First-principles data

Task: estimate the DFT (LDA) result for L10 NiZn.
Answer: unit cell volume 22.28 Å³ and number of atoms in the cell 2

Q: What does DFT (r2SCAN) give for Y₃LuS₄Te₂ (#5)?
A: The unit cell volume is 595.2 Å³, the number of formula units Z is 2 and the volume per atom is 29.76 Å³.

Task: estimate the DFT (PBEsol) result for YAlO3 (P3m1).
Answer: conventional cell volume 59.07 Å³, number of formula units Z 1 and volume per atom 11.81 Å³

Q: What does r2SCAN+rVV10 give for Pb₄SbP₃ (#147)?
A: The volume of the unit cell is 489.3 Å³, the number of formula units Z is 2 and the volume per atom is 30.58 Å³.

Q: What does MACE-MPA-0 (machine-learned potential) give for CaAs₂ (#11)?
A: The volume of the unit cell is 137.6 Å³ and the number of formula units Z is 2.

Q: What does PBE+D3(BJ) give for tetragonal AgI (P4/nmm)?
A: The volume of the unit cell (4 atoms) is 120.6 Å³.

Q: What does r2SCAN+rVV10 give for MgPSe₂S (#12)?
A: The conventional cell volume is 459.4 Å³ and the number of atoms in the cell is 20.

Task: estimate the EAM (force field) result for W₃Ag (#221).
Answer: conventional cell volume 70.40 Å³, number of atoms in the cell 4 and volume per atom 17.60 Å³

Task: estimate the DFT (PBEsol) result for Y₂CoGa₂ (#12).
Answer: unit cell volume (20 atoms) 392.8 Å³

Task: estimate the DFT (LDA) result for HfNb₂Mn₃ (#123).
Answer: volume of the conventional unit cell (6 atoms) 83.28 Å³

Q: What does DFT (r2SCAN) give for Ba3Sr7Ga4 (C2/m)?
A: The unit cell volume (28 atoms) is 1153 Å³.

Task: estimate the rev-vdW-DF2 result for AuBNCl (#156).
Answer: unit-cell volume (4 atoms) 58.82 Å³

Q: What does DFT (r2SCAN) give for TaZnCd₂In₃ (#12)?
A: The unit-cell volume (14 atoms) is 304.0 Å³.

Q: What does hybrid DFT (HSE06) give for Zr4NiPtGe2Si2 (Cm)?
A: The unit cell volume (Z = 2) is 336.7 Å³.

Q: What does DFT (r2SCAN) give for CuGa₂AsTe₂ (#119)?
A: The unit cell volume is 308.8 Å³ and the number of formula units Z is 2.

Q: What does PET-MAD-S 1.6 (machine-learned potential) give for SrCaSb (I4/mmm)?
A: The volume of the conventional unit cell is 409.7 Å³, the number of formula units Z is 4 and the volume per atom is 34.14 Å³.

Task: estimate the PBEsol+D3(BJ) result for PbCd₄Se₅ (#44).
Answer: unit cell volume (20 atoms) 595.4 Å³ and volume per atom 29.77 Å³

Q: What does r2SCAN0 give for Cd2Si2PSbAs2 (C2)?
A: The unit cell volume is 389.0 Å³, the number of atoms in the cell is 16 and the volume per atom is 24.31 Å³.

Task: estimate the DFT (r2SCAN) result for Ti₄NbN₅ (#12).
Answer: cell volume V 194.8 Å³ and number of formula units Z 2

Q: What does r2SCAN+SOC give for Ta₂TiMo₅ (#139)?
A: The unit cell volume (Z = 2) is 257.6 Å³.

Task: estimate the PET-OMAD-S (machine-learned potential) result for Ca₂PdZn₂ (#12).
Answer: unit cell volume 211.9 Å³ and number of atoms in the cell 10

Q: What does r2SCAN+U+rVV10 give for CuFeCl4 (Cmcm)?
A: The unit cell volume is 513.4 Å³ and the number of atoms in the cell is 24.

Q: What does DFT (r2SCAN) give for Ca₂Pd₄Zn₃ (#64)?
A: The unit cell volume is 636.1 Å³ and the number of formula units Z is 4.

Q: What does r2SCAN+rVV10 give for Ta₄SiAs₃ (#25)?
A: The unit cell volume (8 atoms) is 136.6 Å³.